DFT results

When yttrium indium nitride (Y3InN4) (space group I4/mmm) is calculated with r²SCAN, the unit-cell volume (Z = 2) is 227.6 Å³.